DFT-r2SCAN run on rhombohedral AgAsF6 (R-3m, #166) finished: unit-cell volume (hexagonal axes) = 303.1 Å³, number of atoms in the cell = 24
DFT-r2SCAN run on BeSO4 (I-4) finished: cell volume (12 atoms) = 139.5 Å³
PET-OMAD-S (machine-learned potential) run on trigonal Al2C2MoTa3 (P3m1, #156) finished: unit cell volume = 111.0 Å³, number of formula units Z = 1
r²SCAN+rVV10 run on Na6SbOI (F-43m) finished: conventional cell volume (36 atoms) = 893.9 Å³